{"formula": "PbxZn1−xTe (x = 0.933)", "sg": "Fm-3m", "case": "randomly mixed alloy", "xc": "r2SCAN+rVV10", "remark": "The cell didn't keep the structure that is given, since its atoms moved up to 1.3 Å from their sites, so its values are those of a distorted form", "cell volume per atom [Å3/atom]": 34.1}